- YHfSnN3 (Pnma): PET-MAD, harmonic, at constant volume, on a structure that the potential relaxed and DFT didn't harmonic heat capacity at 298 K by a learned potential 121.2 J/(mol K)
- ordered ZrGa0.5Al1.5 (R-3m): DFT (r2SCAN) energy above hull 12 meV/atom, cohesive energy 4.78 eV/atom, states at Fermi level 0.20 per eV per atom, unenhanced Sommerfeld coefficient 1.44 mJ/(mol K²), density 5.31 g/cm³
- MgCu4In (F-43m): DFT (r2SCAN) energy above hull 0.0 meV/atom, cohesive energy 3.40 eV/atom, states at Fermi level 0.43 per eV per atom, unenhanced Sommerfeld coefficient 6.06 mJ/(mol K²), density 7.66 g/cm³
- Sr2IrInN (P4/mmm): DFT (r2SCAN) energy above hull 84 meV/atom, cohesive energy 4.16 eV/atom, states at Fermi level 0.59 per eV per atom, unenhanced Sommerfeld coefficient 7.00 mJ/(mol K²), density 7.02 g/cm³, formation energy with spin-orbit coupling -0.575 eV/atom
- Al3Co2Nb (P4/mmm): DFT (r2SCAN) energy above hull 25 meV/atom, cohesive energy 4.92 eV/atom, states at Fermi level 0.30 per eV per atom, unenhanced Sommerfeld coefficient 4.26 mJ/(mol K²), density 6.15 g/cm³
- CsCuRu2O8 (R-3): DFT (r2SCAN) energy above hull 57 meV/atom, cohesive energy 4.33 eV/atom, states at Fermi level 0.25 per eV per atom, unenhanced Sommerfeld coefficient 7.2 mJ/(mol K²), density 4.31 g/cm³
- Ge2Ru (C2/m): ab initio molecular dynamics (r2SCAN, at a learned potential's melting point) heat of fusion by ab initio dynamics 76.5 kJ/mol, change of volume on melting 9.4 %, volume of the crystal at the calculated melting point, by ab initio dynamics 16.27 Å³ per atom, density of the melt at the calculated melting point, by ab initio dynamics 7.66 g/cm³, mean diffusion coefficient of the melt's atoms at the calculated melting point, by ab initio dynamics 0.7 10⁻⁵ cm²/s, density of states at the Fermi level of the melt at the calculated melting point, by ab initio dynamics 0.50 per eV and atom
- B2 CoGa (Pm-3m): DFT (PBEsol) mean linear thermal expansion coefficient at 300 K 11.74 10⁻⁶/K, mean Grüneisen parameter at 300 K 2.090, heat capacity at constant pressure at 300 K 48.06 J/(mol K), entropy at 298.15 K 58.18 J/(mol K)
- La3Au2In9 (Immm): DFT (r2SCAN) energy above hull 35 meV/atom, cohesive energy 3.45 eV/atom, states at Fermi level 0.34 per eV per atom, unenhanced Sommerfeld coefficient 11.2 mJ/(mol K²), density 8.54 g/cm³, formation energy with spin-orbit coupling -0.585 eV/atom
- AgPd2Zr (P4/mmm): PBEsol+DMFT electronic heat capacity coefficient γ 3.272 mJ/(mol K²)
- AgInPdZn (F-43m): DFT (r2SCAN) energy above hull 84 meV/atom, cohesive energy 2.98 eV/atom, states at Fermi level 0.27 per eV per atom, unenhanced Sommerfeld coefficient 2.52 mJ/(mol K²), density 9.87 g/cm³
- RhRuY (Imma): DFT (r2SCAN) energy above hull 43 meV/atom, cohesive energy 5.83 eV/atom, states at Fermi level 0.74 per eV per atom, unenhanced Sommerfeld coefficient 5.25 mJ/(mol K²), density 9.18 g/cm³
- MoSc3 (Pnma): DFT (r2SCAN) energy above hull 122 meV/atom, cohesive energy 4.31 eV/atom, states at Fermi level 0.68 per eV per atom, unenhanced Sommerfeld coefficient 6.36 mJ/(mol K²), density 4.33 g/cm³
- Hf3O8Sr2 (C2/m): DFT (r2SCAN) vibrational entropy (50 K) 23 J/(mol K), vibrational entropy (100 K) 79 J/(mol K), vibrational entropy (200 K) 191 J/(mol K), vibrational entropy (298 K) 285 J/(mol K), vibrational entropy (600 K) 484 J/(mol K), vibrational entropy (1000 K) 642 J/(mol K)
- As5La6Se (C2/m): r2SCAN+rVV10 energy above hull 0.0 meV/atom, cohesive energy 5.56 eV/atom, states at Fermi level 0.21 per eV per atom, unenhanced Sommerfeld coefficient 5.9 mJ/(mol K²), density 6.10 g/cm³
- BaMg4Zn4 (P42/nmc): DFT (r2SCAN) energy above hull 53 meV/atom, cohesive energy 1.76 eV/atom, states at Fermi level 0.48 per eV per atom, unenhanced Sommerfeld coefficient 10.08 mJ/(mol K²), density 4.00 g/cm³
- YZn5Zr4 (P4/mmm): DFT (r2SCAN) energy above hull 16 meV/atom, cohesive energy 3.74 eV/atom, states at Fermi level 0.43 per eV per atom, unenhanced Sommerfeld coefficient 10.1 mJ/(mol K²), density 6.79 g/cm³
- Al2MgN4Si (Cmc21): r2SCAN, harmonic vibrational entropy at 298 K by r2SCAN 81.6 J/(mol K), highest phonon at Γ without the LO shift by r2SCAN 840 cm⁻¹, most imaginary phonon (negative, or 0 if there is none) by r2SCAN 0 cm⁻¹, lowest optical phonon at Γ (negative if imaginary) by r2SCAN 222 cm⁻¹, mean phonon frequency by r2SCAN 531 cm⁻¹, zero-point energy by r2SCAN 98.8 meV per atom
- Ir2La6PdRh (R3): DFT (r2SCAN) energy above hull 42 meV/atom, cohesive energy 5.44 eV/atom, states at Fermi level 0.66 per eV per atom, unenhanced Sommerfeld coefficient 15.6 mJ/(mol K²), density 7.81 g/cm³, formation energy with spin-orbit coupling -0.683 eV/atom
- CaCoP2Rh (I-4m2), at 16 GPa: PBEsol+DMFT electronic heat capacity coefficient γ 8.870 mJ/(mol K²)
- Ca5SnZn4 (P4/mmm): DFT (r2SCAN) energy above hull 100 meV/atom, cohesive energy 2.28 eV/atom, states at Fermi level 0.58 per eV per atom, unenhanced Sommerfeld coefficient 13.6 mJ/(mol K²), density 3.84 g/cm³, formation energy with spin-orbit coupling -0.326 eV/atom
- amorphous Zr51Hf29Lu12Ti8 oxide: r2SCAN+rVV10 (remark: a learned potential made the glass) vibrational entropy at 300 K 2.36 k_B per atom, zero-point energy 67.5 meV/atom
- ordered In0.2Al0.8N (I-4): DFT (r2SCAN) lowest optical phonon at the zone centre (negative if imaginary) 204.8 cm⁻¹, mean linear thermal expansion coefficient at 300 K 3.181 10⁻⁶/K, mean Grüneisen parameter at 300 K 0.801, heat capacity at constant pressure at 300 K 31.74 J/(mol K), entropy at 298.15 K 23.98 J/(mol K)
- Ag3In2 (P-3m1): DFT (r2SCAN) energy above hull 24 meV/atom, cohesive energy 2.72 eV/atom, states at Fermi level 0.25 per eV per atom, unenhanced Sommerfeld coefficient 2.90 mJ/(mol K²), density 8.71 g/cm³
- CuTe2V (P21/m): DFT (r2SCAN) energy above hull 6 meV/atom, cohesive energy 3.68 eV/atom, states at Fermi level 0.14 per eV per atom, unenhanced Sommerfeld coefficient 1.32 mJ/(mol K²), density 6.66 g/cm³, formation energy with spin-orbit coupling -0.401 eV/atom
- AgNi2S4V (P-42m), biaxially strained by -1% in the (001) plane: PBEsol+DMFT electronic heat capacity coefficient γ 65.256 mJ/(mol K²)
- ZnGaCr4S8 (F-43m): DFT (r2SCAN) energy above hull 17 meV/atom, cohesive energy 4.00 eV/atom, states at Fermi level 0.35 per eV per atom, unenhanced Sommerfeld coefficient 11.6 mJ/(mol K²), density 3.96 g/cm³
- Ba2F18Zn7 (P-1): DFT (r2SCAN) vibrational entropy (50 K) 59 J/(mol K), vibrational entropy (100 K) 205 J/(mol K), vibrational entropy (200 K) 494 J/(mol K), vibrational entropy (298 K) 716 J/(mol K), vibrational entropy (600 K) 1156 J/(mol K), vibrational entropy (1000 K) 1490 J/(mol K)
- Ba2Bi3 (Pnna): r2SCAN+rVV10 energy above hull 16 meV/atom, cohesive energy 3.36 eV/atom, states at Fermi level 0.29 per eV per atom, unenhanced Sommerfeld coefficient 3.45 mJ/(mol K²), density 7.65 g/cm³, formation energy with spin-orbit coupling -0.950 eV/atom
- NbRhTaV (P4mm): DFT (r2SCAN) energy above hull 53 meV/atom, cohesive energy 6.42 eV/atom, states at Fermi level 0.70 per eV per atom, unenhanced Sommerfeld coefficient 6.64 mJ/(mol K²), density 11.31 g/cm³, formation energy with spin-orbit coupling -0.300 eV/atom
- CrSnTe3 (R-3): r2SCAN+rVV10 energy above hull 83 meV/atom, cohesive energy 3.21 eV/atom, states at Fermi level 0.46 per eV per atom, unenhanced Sommerfeld coefficient 5.40 mJ/(mol K²), density 6.25 g/cm³, formation energy with spin-orbit coupling -0.259 eV/atom
- cubic Laves phase DyMn2: DFT (r2SCAN) energy above hull 0.0 meV/atom, states at Fermi level 0.68 per eV per atom, unenhanced Sommerfeld coefficient 4.80 mJ/(mol K²), density 7.58 g/cm³, net moment without 4f moments 0.00 μB per formula unit